| Compound | Symmetry | Functional | Result |
|---|---|---|---|
| AuAg | R-3m | EAM (force field) | unit cell volume (hexagonal axes, Z = 3) 100.6 Å³ |
| ordered HfSn0.5Ge0.5O4 | Pmmn | DFT (PBEsol) | unit cell volume (24 atoms) 278.6 Å³ |